Calculated properties

BLYP gives Bi5SiS4 [#87] a unit cell volume (Z = 2) of 582.5 Å³.
DFT (r2SCAN) gives WNiRh2 [I4/mmm] a unit cell volume (Z = 2) of 107.0 Å³.
DFT (r2SCAN) predicts that KMnSbCl6 [#149] has a unit cell volume (Z = 1) of 269.5 Å³.
DFT (r2SCAN) gives B19 AuCd [#51] a unit cell volume (4 atoms) of 75.24 Å³ and a volume per atom of 18.81 Å³.
HSE06+D3(BJ) gives ScSb3SeTe5 [#6] a unit cell volume (Z = 1) of 291.1 Å³ and a volume per atom of 29.11 Å³.
PET-OMat-S (machine-learned potential) gives NaLiMg2Pd2H6 [P-3m1] a unit cell volume of 145.0 Å³ and a number of formula units Z of 1.
r²SCAN+rVV10 gives FeAlBr6 [#146] a unit cell volume (hexagonal axes) of 649.0 Å³ and a number of atoms in the cell of 24.
DFT (r2SCAN) predicts that Ni5Al3Si7 [#65] has a unit cell volume of 796.2 Å³ and a number of formula units Z of 4.